DFT results

compound & symmetry & functional & result \\
\hline
NaCdCl$_{3}$ & #62 & r2SCAN+rVV10 & cell volume V (20 atoms) 487.8 Å³ \\
Be$_{3}$PoTe$_{2}$ & #44 & r2SCAN+rVV10 & volume of the unit cell 279.6 Å³; number of atoms in the cell 12 \\
In$_{7}$P$_{3}$Sb$_{4}$ & #44 & DFT (PBE) & unit-cell volume 893.8 Å³; number of formula units Z 2 \\
MnBr2 & P-3m1 & PET-OMATPES (a learned potential that was trained on r2SCAN), at its own relaxed structure and not DFT's & unit cell volume 84.00 Å³; number of formula units Z 1 \\
La$_{3}$TiBi$_{2}$O$_{9}$ & #65 & WC & unit cell volume (Z = 2) 457.6 Å³; volume per atom 15.25 Å³ \\
Si2GeC & P-4m2 & DFT (PBEsol) & unit-cell volume 59.55 Å³; number of atoms in the cell 4 \\
GeSi3 & R3m & DFT (PBEsol) & volume of the unit cell (hexagonal axes, 12 atoms) 247.7 Å³ \\
Li$_{2}$MoBr$_{6}$ & #148 & rVV10 & cell volume (hexagonal axes) 685.4 Å³; number of atoms in the cell 27 \\